Computed values

At the r²SCAN+DMFT at 600 K with a fixed double counting level, Lu2MoFe3 [R-3m] (double counting: fixed, bands: r2scan, kelvin: 600) shows a magnetic-ion contribution to the states at the poorer edge of the DMFT gap (0 if there is no gap or a wide band sets it) of 0.00 %.
At the r²SCAN+DMFT at 600 K with U = 6.3 eV, J = 0.7 eV and a fixed double counting level, MgTi2V2N5 [C2/m] (u: 6.3, j: 0.7, double counting: fixed, bands: r2scan, kelvin: 600) shows a magnetic-ion contribution to the states at the poorer edge of the DMFT gap (0 if there is no gap or a wide band sets it) of 0.00 %.
At the PBEsol+DMFT at 600 K with a fixed double counting level, CsCl-type FeSi (double counting: fixed, bands: pbesol, kelvin: 600) shows a magnetic-ion contribution to the states at the poorer edge of the DMFT gap (0 if there is no gap or a wide band sets it) of 0.00 %.
According to PBEsol+DMFT at 600 K with a fixed double counting, MnFeRu2 [Ama2] (double counting: fixed, bands: pbesol, kelvin: 600) has a magnetic-ion contribution to the states at the poorer edge of the DMFT gap (0 if there is no gap or a wide band sets it) of 0.00 %.